Computed values

compound & symmetry & method & result \\
\hline
Pt2FeAl & P4/mmm & r2SCAN & occupation n_5d per Pt atom 9.0; occupied Pt 5d band centre relative to E$_F$ -4.33 eV; occupation n_3d per Fe atom 6.5; occupied Fe 3d band centre relative to E$_F$ -3.40 eV; occupation n_3p per Al atom 2.3; occupied Al 3p band centre relative to E$_F$ -5.37 eV \\
Y$_6$Bi$_3$As$_2$Te & C2/m & r2SCAN+rVV10 & occupation n_4d per Y atom 2.0; occupation n_6s per Bi atom 1.6; occupied Bi 6s band centre relative to E$_F$ -11.08 eV; occupation n_6p per Bi atom 3.9; occupied Bi 6p band centre relative to E$_F$ -2.50 eV; occupation n_4s per As atom 1.5 \\
C$_{18}$H$_6$Br$_2$N$_2$O$_2$ & P2$_1$/c & r2SCAN+rVV10 & occupation n_2p per N atom 3.5; barycentre of the filled part of the N 2p band referenced to the valence band edge E$_v$ -4.38 eV; occupation n_4p per Br atom 5.0; barycentre of the filled part of the Br 4p band referenced to the valence band edge E$_v$ -2.53 eV \\
CuMnS$_4$ & P2$_1$/c & r2SCAN & occupation n_3d per Cu atom 9.6; occupied Cu 3d band centre relative to E$_F$ -2.41 eV; occupation n_3d per Mn atom 5.3; occupied Mn 3d band centre relative to E$_F$ -3.43 eV; occupation n_3p per S atom 4.5; occupied S 3p band centre relative to E$_F$ -4.49 eV \\
KPb$_2$NpBr$_8$ & P2/m & r2SCAN+U & occupation n_5f per Np atom 4.2; barycentre of the filled part of the Np 5f band referenced to the valence band edge E$_v$ -0.38 eV; occupation n_4p per Br atom 5.4; barycentre of the filled part of the Br 4p band referenced to the valence band edge E$_v$ -2.26 eV \\
r-boron monosulfide & - & r2SCAN+rVV10 & occupation n_2p per B atom 2.3; occupation n_3p per S atom 4.1; barycentre of the filled part of the S 3p band referenced to the valence band edge E$_v$ -4.98 eV \\
YScMgGa & F-43m & r2SCAN & occupation n_4p per Ga atom 2.9; occupied Ga 4p band centre relative to E$_F$ -2.11 eV \\
C$_{14}$H$_{10}$Cl$_2$Cu$_2$N$_4$ & P2$_1$/c & r2SCAN+rVV10 & occupation n_3d per Cu atom 9.6; barycentre of the filled part of the Cu 3d band referenced to the valence band edge E$_v$ -0.93 eV; occupation n_2p per C atom 2.6; barycentre of the filled part of the C 2p band referenced to the valence band edge E$_v$ -6.19 eV; occupation n_2p per N atom 3.1; barycentre of the filled part of the N 2p band referenced to the valence band edge E$_v$ -5.96 eV \\
YSc$_3$Mg$_{12}$ & P4/mmm & r2SCAN & occupation n_4d per Y atom 3.0; occupied Y 4d band centre relative to E$_F$ -1.02 eV; occupation n_3d per Sc atom 2.3; occupied Sc 3d band centre relative to E$_F$ -0.81 eV \\
Pd(AsF$_6$)Cl & P1 & r2SCAN+rVV10 & occupation n_4d per Pd atom 8.6; barycentre of the filled part of the Pd 4d band referenced to the valence band edge E$_v$ -1.38 eV; occupation n_4s per As atom 0.6; barycentre of the filled part of the As 4s band referenced to the valence band edge E$_v$ -11.06 eV; occupation n_4p per As atom 0.9; barycentre of the filled part of the As 4p band referenced to the valence band edge E$_v$ -7.31 eV \\
HfZrTiNi3PdAs4 & Pm & r2SCAN & occupation n_4p per As atom 3.8; occupied As 4p band centre relative to E$_F$ -4.46 eV \\
Zr$_2$Te$_4$O$_{11}$Br$_2$ & P-1 & r2SCAN+rVV10 & occupation n_4d per Zr atom 1.7; barycentre of the filled part of the Zr 4d band referenced to the valence band edge E$_v$ -3.88 eV; occupation n_5s per Te atom 1.4; barycentre of the filled part of the Te 5s band referenced to the valence band edge E$_v$ -8.41 eV; occupation n_5p per Te atom 1.9; barycentre of the filled part of the Te 5p band referenced to the valence band edge E$_v$ -4.56 eV \\
NaAu3Ge & Pa-3 & r2SCAN & occupation n_5d per Au atom 9.7; occupied Au 5d band centre relative to E$_F$ -4.51 eV; occupation n_4s per Ge atom 1.6; occupied Ge 4s band centre relative to E$_F$ -8.95 eV; occupation n_4p per Ge atom 3.2; occupied Ge 4p band centre relative to E$_F$ -3.73 eV \\
Sc$_2$Hf$_2$Zr$_3$ & C2/m & r2SCAN & occupation n_3d per Sc atom 1.9; occupied Sc 3d band centre relative to E$_F$ -1.05 eV; occupation n_5d per Hf atom 3.0; occupied Hf 5d band centre relative to E$_F$ -1.30 eV; occupation n_4d per Zr atom 3.1; occupied Zr 4d band centre relative to E$_F$ -1.28 eV \\
Ag$_2$Te$_2$S & C2/m & r2SCAN+rVV10 & occupation n_3p per S atom 4.6; occupied S 3p band centre relative to E$_F$ -3.89 eV \\
CuFe(NO)(CN)5 & I4mm & r2SCAN & occupation n_3d per Cu atom 9.2; barycentre of the filled part of the Cu 3d band referenced to the valence band edge E$_v$ -1.97 eV; occupation n_3d per Fe atom 6.6; barycentre of the filled part of the Fe 3d band referenced to the valence band edge E$_v$ -2.49 eV; occupation n_2p per C atom 2.5; barycentre of the filled part of the C 2p band referenced to the valence band edge E$_v$ -3.27 eV \\
Y$_7$Rh$_2$Pd$_2$ & Imm2 & r2SCAN & occupation n_4d per Y atom 1.9; occupied Y 4d band centre relative to E$_F$ -1.92 eV; occupation n_4d per Rh atom 8.4; occupied Rh 4d band centre relative to E$_F$ -2.59 eV; occupation n_4d per Pd atom 9.3; occupied Pd 4d band centre relative to E$_F$ -3.58 eV \\
Rh$_5$Ge$_3$ & Pbam & r2SCAN & occupation n_4d per Rh atom 8.4; occupied Rh 4d band centre relative to E$_F$ -2.81 eV; occupation n_4s per Ge atom 1.3; occupied Ge 4s band centre relative to E$_F$ -9.88 eV; occupation n_4p per Ge atom 2.6; occupied Ge 4p band centre relative to E$_F$ -4.60 eV \\
C$_{16}$H$_{22}$CdN$_4$O$_8$ & P-1 & r2SCAN+rVV10 & occupation n_2p per N atom 3.4; barycentre of the filled part of the N 2p band referenced to the valence band edge E$_v$ -4.10 eV; occupation n_1s per H atom 0.6; barycentre of the filled part of the H 1s band referenced to the valence band edge E$_v$ -5.94 eV; occupation n_4d per Cd atom 10; barycentre of the filled part of the Cd 4d band referenced to the valence band edge E$_v$ -6.02 eV \\
WFe3 & P4/mmm & r2SCAN & occupation n_5d per W atom 5.1; occupied W 5d band centre relative to E$_F$ -2.88 eV; occupation n_3d per Fe atom 6.7; occupied Fe 3d band centre relative to E$_F$ -2.47 eV \\
BaPd2SnSb & P4/nmm & r2SCAN & occupation n_5p per Ba atom 6.0; occupied Ba 5p band centre relative to E$_F$ -13.62 eV; occupation n_4d per Pd atom 9.4; occupied Pd 4d band centre relative to E$_F$ -3.18 eV; occupation n_5s per Sn atom 1.5; occupied Sn 5s band centre relative to E$_F$ -7.49 eV \\
LiCrS2 & P-3m1 & r2SCAN & occupation n_3d per Cr atom 4.7; barycentre of the filled part of the Cr 3d band referenced to the valence band edge E$_v$ -2.03 eV; occupation n_3p per S atom 4.9; barycentre of the filled part of the S 3p band referenced to the valence band edge E$_v$ -2.78 eV \\
Cs$_4$PaU$_3$S$_{12}$ & Im-3m & r2SCAN+rVV10 & occupation n_5p per Cs atom 6.0; barycentre of the filled part of the Cs 5p band referenced to the valence band edge E$_v$ -7.24 eV; occupation n_6d per Pa atom 2.8; occupation n_5f per Pa atom 1.7; barycentre of the filled part of the Pa 5f band referenced to the valence band edge E$_v$ -1.59 eV; occupation n_6d per U atom 2.7 \\
RbZnScSe3 & Cmcm & r2SCAN+rVV10 & occupation n_4p per Rb atom 6.0; barycentre of the filled part of the Rb 4p band referenced to the valence band edge E$_v$ -10.70 eV; occupation n_3d per Zn atom 10; barycentre of the filled part of the Zn 3d band referenced to the valence band edge E$_v$ -6.64 eV; occupation n_3d per Sc atom 1.6; occupation n_4p per Se atom 5.0 \\